DFT results

r²SCAN run on LuOsPd (P-1) finished: energy of formation = -0.6 eV/atom
GGA-PBEsol run on Cr7Sn (I4/mmm) (remark: doubtful) finished: energy of formation = 0.2 eV/atom
r²SCAN run on Fe5Co2 (I4/mmm) finished: energy of formation = -0.1 eV/atom
vdW-DF-cx run on CuHg2GaSeS3 (P1) finished: energy of formation = -0.5 eV/atom
r2SCAN+rVV10 run on C6H4IN3 (Cmce) finished: energy of formation = 0.2 eV/atom
r²SCAN run on AlxTi1−xN (x = 0.875) (P63mc), randomly substituted solid solution finished: energy of formation = -1.6 eV/atom
r²SCAN run on Tl2WO4 (P-3m1) finished: energy of formation = -1.8 eV/atom; vs expt.: Tl2WO4 (phase not stated): formation enthalpy -1159 kJ/mol, or -1.716 eV/atom (298 K)
GGA-PBEsol run on K2ZrBr5Cl (I4mm) finished: energy of formation = -1.8 eV/atom
GGA-PBEsol run on Sn3GeO8 (C222) finished: energy of formation = -1.6 eV/atom
r²SCAN run on RaPaO3 (Pnma) finished: energy of formation = -3.4 eV/atom
HSE run on MgCdTeSe (P4mm), superlattice with a 2 + 2 repeat (remark: doubtful: it includes the strain energy of another functional's geometry) finished: energy of formation = -0.8 eV/atom
r2SCAN+D4 run on Nb2CAs MAX phase (P63/mmc) finished: energy of formation = -0.8 eV/atom
MACE-MPA-0 (machine-learned potential) run on Sr8RuIr3 (Pm-3m) finished: energy of formation = 0.0 eV/atom
r2SCAN+rVV10 run on ThVO4Br (P-1) finished: energy of formation = -3.0 eV/atom
BEEF-vdW run on Ta2TiC3 (P4/nmm) finished: energy of formation = -0.7 eV/atom
r²SCAN run on Ag2Zn (P-3m1), no spin finished: energy of formation = 0.0 eV/atom